Computed values

At the DFT (PBE) level, orthorhombic BeB₂C₂ in Pbcm (non-spin-polarized) shows an average volume per atom of 7.9 Å3/atom.